DFT results

crystal  space group  method  unit cell volume [Å³]  number of atoms in the cell
Ca2TiRuO6  P4/mmm  SevenNet-0 (machine-learned potential)  119.2  10